With PBEsol+DMFT, we obtain for Co1 Cr4 Rh1 (space group F-43m, no. 216) (superlattice, 1/1 stacking) a coefficient of the T-linear term in the electronic heat capacity of 12.462 mJ/(mol K²).
With r²SCAN, we obtain for Mo72Al28 glass (remark: a learned potential made the glass; some cells are partly ordered) an electronic DOS g(EF) of 0.65 per eV per atom and an unrenormalized Sommerfeld coefficient γ of 1.8 ×10⁻⁴ k_B/K per atom.